rev-vdW-DF2 gives a 2D sheet of MgSnSi2O6 (space group #146) (1L) (remark: doubtful) a hole effective mass (harmonic mean over directions) of 7.159 mₑ.
r²SCAN+U+rVV10 predicts that (NH4)2Mn3(P2O7)2·2H2O (space group P21/c) has a single-crystal elastic constant C11 of 91.9 GPa, a single-crystal elastic constant C12 of 36.5 GPa, a single-crystal elastic constant C13 of 53.7 GPa, a single-crystal elastic constant C22 of 78.9 GPa, a single-crystal elastic constant C23 of 40.4 GPa and a single-crystal elastic constant C33 of 89.5 GPa.
DFT (r2SCAN) gives Fe2CoPt2 (space group C2/m) a DOS(E_F) (with SOC) of 0.55 per eV per atom and a spin-orbit-corrected cohesive energy E_coh of 5.04 eV per atom.
DFT (r2SCAN) predicts that Ti10Sn7 (space group P-31m) has a modulus of elasticity in shear of 59.0 GPa, an E-modulus of 150 GPa, a Poisson's ratio (μ) of 0.27, a calculated density of 6.68 g/cm3, a bulk modulus under hydrostatic loading of 108 GPa and an A_U of 0.67.
r²SCAN+rVV10 shifted to the HSE06 gap gives Cs2Gd2TeS3 (space group #156) a calculated absorption edge offset above E_g of 0.73 eV, a direct-transition absorption onset at α = 10 × 10⁴ cm⁻¹ of 2.74 eV, a direct absorption coefficient at 589 nm of 0.25 per μm and a maximum theoretical PV efficiency for a 0.5-micrometer-thick absorber (direct absorption only) of 12.8 %.
DFT (r2SCAN) gives pseudocubic Si3P4 (space group #215) (under biaxial strain of +0.75% in the (110) plane) an energy relative to the unstrained structure of 1.219 meV/atom and an average in-plane normal stress (+ tensile, − compressive) of 1.423 GPa.
DFT (r2SCAN) predicts that Zr5BiAs2 (space group I4/mcm) has a closest Zr–As contact distance of 2.74 angstrom and a closest Zr–Bi contact distance of 3.05 angstrom.
r²SCAN+rVV10 predicts that a-Ge39Si17Se44 (remark: a learned potential made the glass) has a constant-volume specific heat (harmonic approximation, 500 K) of 0.356 J g⁻¹ K⁻¹ and a constant-volume specific heat (harmonic approximation, 600 K) of 0.360 J g⁻¹ K⁻¹.
r²SCAN+rVV10 predicts that GdPo (space group P-6m2) (remark: Two compounds that might be among its lowest competing phases, Gd8Po3 (structure by analogy, space group C2/m, with 44 atoms in its primitive cell) and Gd2Po (structure by analogy, space group Pnma, with 36 atoms in its primitive cell), went uncalculated, so the energy above the hull may be too low) has an E_above_hull of 0.0 meV/atom.
DFT (r2SCAN) gives Sc6Ga2C (space group #225) a bare conduction-electron plasma energy E_p of 2.24 eV, a ħω of the lowest plasmon of 14.05 eV, a Q_LSP (−ε′/ε″) at 633 nm of 0.11, a solar absorptance of an opaque sample of 51 %, a daylight transmittance of a 10 nm film of 33 % and a mean imaginary dielectric constant ε₂ due to interband transitions at wavelengths of 800 to 2500 nm of 24.
DFT (r2SCAN) predicts that the (001) surface of BaCu2F8 (space group #5) (top layer F, then F) has a Δz of surface F (positive away from the slab center) of -0.29 angstrom.
DFT-PBEsol predicts that MoFeIrPb (space group #160) (constrained to the MoFeIrGe lattice) has a mean density of states in a window of roughly ±0.4 eV centred on E_F of 1.046 states/eV per atom and a largest atomic spin magnetic moment of 2.072 μB.